1. Cs2PdH6 [Fm-3m]: SOGGA cell volume V 690.1 Å³, number of formula units Z 4, volume per atom 19.17 Å³
2. Ba3 Lu2 O6 [#64]: r²SCAN cell volume V 791.6 Å³, number of atoms in the cell 44